{"formula": "RbCuBr3", "sg": "Pbcn", "xc": "r2SCAN", "remark": "not the ground state", "net magnetic moment [μB per formula unit]": 1.00}
{"formula": "Be2PN3", "sg": "Cmc21", "xc": "PBE", "net moment [μB/formula unit]": 0.00}
{"formula": "HgSb2S4", "sg": "C2/m", "xc": "r2SCAN+D4", "magnetic moment per formula unit [μB]": 0.00}
{"formula": "Tl2O3", "sg": "Ia-3", "xc": "r2SCAN", "net moment [μB/formula unit]": 0.00}
{"formula": "VZnCd2Pb3", "sg": "C2/m", "xc": "HSE12", "remark": "not the ground state", "total magnetization per formula unit [Bohr magnetons]": 3.22}
{"formula": "ZrVBr6", "sg": "P-31m", "xc": "r2SCAN+D3(BJ)-ATM", "magnetic moment [μB per formula unit]": 0.00}
{"formula": "Mn3IrN", "sg": "P-4m2", "xc": "PBE", "total magnetization per formula unit [Bohr magnetons]": 0.00}
{"formula": "BaB2C6", "sg": "Cm", "xc": "r2SCAN", "net moment per formula unit [μB]": 0.00}
{"formula": "Ru2Sn", "sg": "Pnma", "xc": "r2SCAN", "total magnetic moment [μB/formula unit]": 0.00}
{"formula": "NbO(PO4) (niobium oxyphosphate)", "sg": "Pnma", "xc": "r2SCAN", "net moment per formula unit [μB]": 0.00}
{"formula": "HfMnIr2Co2Al2", "sg": "P-4m2", "xc": "SOGGA", "total magnetic moment per formula unit [μB]": 5.00}
{"formula": "HfP2Se7", "sg": "C2/c", "xc": "r2SCAN+rVV10", "total magnetization per formula unit [Bohr magnetons]": 0.00}
{"formula": "Y6VO12", "sg": "R-3", "xc": "r2SCAN", "total magnetic moment per formula unit [μB]": 1.00}
{"formula": "Fe3RhAs4", "sg": "Pm", "xc": "r2SCAN", "magnetic moment per formula unit [μB]": 0.00}
{"formula": "Pd4Pt5In2Sn", "sg": "P4/mmm", "xc": "r2SCAN", "magnetic moment per formula unit [μB]": 0.00}
{"formula": "MgB2C2", "sg": "Pnnm", "xc": "r2SCAN", "total magnetization per formula unit [Bohr magnetons]": 0.00}